Within r2SCAN, hexagonal Hf3ScZr3 (space group P6_3/m) is found to have a density of states at the Fermi level with spin-orbit coupling of 0.63 per eV per atom and an E_coh (SOC) of 5.56 eV/atom.

monoclinic Rb5S6U (space group C2/m) was studied in r²SCAN+rVV10, where its density of states at the Fermi level with spin-orbit coupling equals 0.76 per eV per atom.

Ta6WRh (space group Pm-3) was studied in r2SCAN, where its density of states at the Fermi level with spin-orbit coupling equals 0.77 per eV per atom and its E_coh (SOC) equals 7.43 eV/atom.

Ta3Pt4 (space group I4/mmm) was studied in r2SCAN, where its density of states at the Fermi level with spin-orbit coupling equals 0.46 per eV per atom and its E_coh (SOC) equals 6.88 eV/atom.

Within r2SCAN, tetragonal AgHfPt2 (space group I4/mmm) is found to have a density of states at the Fermi level with spin-orbit coupling of 0.33 per eV per atom.

orthorhombic CrFeHf (space group Imma) was studied in r2SCAN, where its density of states at the Fermi level with spin-orbit coupling equals 0.66 per eV per atom and its E_coh (SOC) equals 4.74 eV/atom.

tetragonal AgBi2Mg5Rh2 (space group P4/mbm) was studied in r2SCAN, where its density of states at the Fermi level with spin-orbit coupling equals 0.37 per eV per atom.

Within r2SCAN, tetragonal IrMgSn (space group P4/nmm) is found to have a density of states at the Fermi level with spin-orbit coupling of 0.40 per eV per atom.

Within r2SCAN, tetragonal GaIrSrZn2 (space group P4/mmm) is found to have a density of states at the Fermi level with spin-orbit coupling of 0.33 per eV per atom.

Within r2SCAN, TaPtCu (space group P-6m2) is found to have a density of states at the Fermi level with spin-orbit coupling of 0.52 per eV per atom and an E_coh (SOC) of 5.93 eV/atom.

Within r2SCAN, hexagonal Al3IrMg3Si2 (space group P-62m) is found to have a density of states at the Fermi level with spin-orbit coupling of 0.40 per eV per atom and an E_coh (SOC) of 3.88 eV/atom.

Within r2SCAN, rhombohedral AgCa4PdPt2 (space group R-3m) is found to have a density of states at the Fermi level with spin-orbit coupling of 0.28 per eV per atom.